Calculated properties

As1 B1 Sn1 Zr6 [P-6] by r2SCAN → rigidity modulus 82 GPa, modulus of elasticity in tension 203 GPa